[r2SCAN meta-GGA] CaYIr2Al (Imm2): Ca 3d partial density of states at the Fermi level per eV per Ca atom = 0.19, Y 4d partial density of states at the Fermi level per eV per Y atom = 0.63, Ir 5d partial density of states at the Fermi level per eV per Ir atom = 0.39, Al 3p partial density of states at the Fermi level per eV per Al atom = 0.43
[r2SCAN meta-GGA] Ta₂MoGa (P4/mmm): Ta 5d partial density of states at the Fermi level per eV per Ta atom = 0.83, Mo 4d partial density of states at the Fermi level per eV per Mo atom = 0.36, Ga 4s partial density of states at the Fermi level per eV per Ga atom = 0.020, Ga 4p partial density of states at the Fermi level per eV per Ga atom = 0.14